Simulation summary

With r2SCAN meta-GGA, we obtain for titanium niobium boride (Ti3Nb2B6) [Cmmm, orthorhombic] a mean interband ε″ (800–2500 nm) of 26.
With r2SCAN meta-GGA, we obtain for MnP-type cobalt arsenide a mean interband ε″ (800–2500 nm) of 25.
Calculations on the Mn-Ag-Zn compound MnAgZn2 [P4/mmm, tetragonal] with r2SCAN meta-GGA yield a mean interband ε″ (800–2500 nm) of 43.
Calculations on the Sr-Zn-Al compound SrZnAl3 [I4mm, tetragonal] with r2SCAN meta-GGA yield a mean interband ε″ (800–2500 nm) of 27.
With r2SCAN meta-GGA, we obtain for the Ba-Ca-Cu compound Ba2CaCu2 [P4/mbm, tetragonal] a mean interband ε″ (800–2500 nm) of 36.
Calculations on the Sc-Rh-In compound ScRh5In4 [P4/mmm, tetragonal] with r2SCAN meta-GGA yield a mean interband ε″ (800–2500 nm) of 29.
With r2SCAN meta-GGA, we obtain for MgPtAl [P-62m] a mean interband ε″ (800–2500 nm) of 52.
With r²SCAN+rVV10, we obtain for Ga2TaNb2S6 [R32] a mean interband ε″ (800–2500 nm) of 2.3.
Calculations on cesium rubidium gold oxide (Cs2Rb4Au2O) [I4/mmm, tetragonal] with r2SCAN meta-GGA yield a mean interband ε″ (800–2500 nm) of 6.0.
With r2SCAN meta-GGA, we obtain for triiron silicide (Fe3Si) [P6_3/mmc, hexagonal] a mean interband ε″ (800–2500 nm) of 33.
With r2SCAN meta-GGA, we obtain for the Mg-Co-Ga compound MgCoGa4 [Pmma, orthorhombic] a mean interband ε″ (800–2500 nm) of 29.
With r2SCAN meta-GGA, we obtain for scandium ruthenium gallium silicide (Sc3RuGa3Si2) [P-62m, hexagonal] a mean interband ε″ (800–2500 nm) of 22.
Calculations on Yb2In3Ga [P3m1] with r2SCAN meta-GGA yield a mean interband ε″ (800–2500 nm) of 25.
With r2SCAN meta-GGA, we obtain for vanadium sulfide (V5S4) [I4/m, tetragonal] a mean interband ε″ (800–2500 nm) of 26.
Calculations on Sm2Mo2C3 [C2/m] with r2SCAN meta-GGA yield a mean interband ε″ (800–2500 nm) of 26.
With r2SCAN meta-GGA, we obtain for the Y-Co-Sn compound Y3Co2Sn7 [Cmmm, orthorhombic] a mean interband ε″ (800–2500 nm) of 28.
With r2SCAN meta-GGA, we obtain for TiNbAlC [P-3m1] a mean interband ε″ (800–2500 nm) of 33.
Calculations on the Sc-Pt-Ga compound ScPt9Ga2 [P4/mmm, tetragonal] with r2SCAN meta-GGA yield a mean interband ε″ (800–2500 nm) of 32.
With r2SCAN meta-GGA, we obtain for Zr2NiC [Cmcm] a mean interband ε″ (800–2500 nm) of 22.
Calculations on the Ti-Ni-Ir compound TiNiIr [P6_3/mmc, hexagonal] with r2SCAN meta-GGA yield a mean interband ε″ (800–2500 nm) of 26.
Calculations on Au4Ge [Cmmm] with r2SCAN meta-GGA yield a mean interband ε″ (800–2500 nm) of 24.
Calculations on gadolinium cobalt silicide (GdCoSi3) [I4mm, tetragonal] with r2SCAN meta-GGA yield a mean interband ε″ (800–2500 nm) of 31.
With r2SCAN meta-GGA, we obtain for nickel iridium silicide (Ni3IrSi2) [Pmc2_1, orthorhombic] a mean interband ε″ (800–2500 nm) of 33.
Calculations on MgRuGa2 [P21/c] with r2SCAN meta-GGA yield a mean interband ε″ (800–2500 nm) of 29.